Simulation summary

Task: estimate the DFT-r2SCAN result for Ba2LaPtO6 in Fm-3m.
Answer: wavelength (dip in reflectance) 660 nm and reflectance (dip in reflectance) 10 %

Q: What does DFT-r2SCAN give for TaNiB (tantalum nickel boride) in P-3m1?
A: The largest atomic moment is 0.47 μB, the magnetisation is 0.00 T, the size of the spin polarisation at Fermi level is 0.00 % and the lead of parallel spins over the best other order is -4 meV per magnetic atom.